Calculated properties

We ran r2SCAN+rVV10 on La4YAs5 (I4/m) and found that its interband ε2 (3 eV) is 8.8 and its interband ε2 (5 eV) is 7.9.
Experiment gives HfP2O7 (Pa-3) a density of 4.278 g/cm³ (X-ray). We ran r²SCAN on cubic HfP₂O₇ (Pa3̄) and found that its energy above hull is 18 meV/atom, its cohesive energy is 6.17 eV/atom, its density is 3.91 g/cm³ and its formation energy with spin-orbit coupling is -2.866 eV/atom.